Calculated properties

Formula	Symmetry	Theory	Result
CoAgAl2	P4/mmm	PET-OMat-S (machine-learned potential)	cell volume 56.29 Å³; number of atoms in the cell 4
hexagonal YAuGa	P6$_{3}$/mmc, No. 194	PBEsol	unit cell volume (6 atoms) 120.9 Å³
rhombohedral AuSnBi	R3, No. 146	MACE-MPA-0 (machine-learned potential)	volume of the conventional unit cell (hexagonal axes) 749.1 Å³; number of formula units Z 9
tetragonal CaPbRu$_{2}$O$_{6}$	I-42m, No. 121	MACE-MPA-0 (machine-learned potential)	conventional cell volume (Z = 2) 246.9 Å³
cubic FrSbO$_{3}$	Fd-3m, No. 227	HSE06+D3	unit cell volume 1265 Å³; number of atoms in the cell 80; volume per atom 15.81 Å³
cubic Cu$_{2}$Te	-	r2SCAN+rVV10	unit-cell volume 225.2 Å³; number of atoms in the cell 12; volume per atom 18.77 Å³
monoclinic ordered GeSe$_{0.25}$S$_{0.75}$	Cm, No. 8	PBE	unit cell volume (16 atoms) 344.8 Å³
monoclinic Fe$_{3}$Ni$_{2}$Cu	C2, No. 5	PET-OMat-S (machine-learned potential)	volume of the conventional unit cell (12 atoms) 136.7 Å³; volume per atom 11.39 Å³
rhombohedral Pb$_{2}$Sn$_{2}$MgTe$_{5}$	R3m, No. 160	LDA	conventional cell volume (hexagonal axes, 30 atoms) 909.2 Å³
CuAgCdI4	C2	HSE06	cell volume V (Z = 2) 519.7 Å³
tetragonal ordered HfGeSe$_{0.75}$S$_{0.25}$	I4mm, No. 107	HISS	unit cell volume 437.4 Å³; number of atoms in the cell 24
MgAl	R-3m	EAM (force field)	conventional cell volume (hexagonal axes) 115.5 Å³; number of formula units Z 3
monoclinic K$_{2}$Ga$_{2}$As$_{3}$	P2$_{1}$/c, No. 14	PET-OMAD-S (machine-learned potential)	volume of the conventional unit cell (Z = 8) 1443 Å³; volume per atom 25.76 Å³
rhombohedral AgRu	R-3m, No. 166	r²SCAN	cell volume (hexagonal axes, Z = 3) 91.40 Å³
hexagonal GaTe	P6$_{3}$/mmc, No. 194	PBE+D3(BJ)	unit cell volume 239.3 Å³; number of formula units Z 4; volume per atom 29.91 Å³
chalcopyrite CdSiSb$_{2}$	-	SevenNet-l3i5 (machine-learned potential)	unit cell volume 502.0 Å³; number of formula units Z 4; volume per atom 31.37 Å³